Calculated properties

We ran r²SCAN on Ba₂I₅Rb [No. 14] and found that its cell volume V (32 atoms) is 1460 Å³ and its volume per atom is 45.64 Å³.